Ir2Pd (No. 139), indium-for-iridium substitution, -0.8% biaxial strain in the (001) plane, 1/18 doping by PBEsol → substitutional energy -0.08 eV
AuCu3-type ScIn3 (No. 221) by PBE (remark: doubtful) → mean magnitude of the group velocity on the Fermi surface 6.518 10⁵ m/s